First-principles data

r²SCAN predicts that Y3PtZn2 (space group P-3m1) has a DOS at the Fermi level (SOC included) of 0.56 per eV per atom and an E_coh (SOC) of 4.08 eV/atom.